Simulation summary

With rev-vdW-DF2, we obtain for Mo₃Se₄Te₂ (P6̄m2) a conventional cell volume of 204.5 Å³ and a number of formula units Z of 1.
With PET-OMat-S (machine-learned potential), we obtain for E-phase TiNiSi a conventional cell volume (Z = 4) of 158.2 Å³.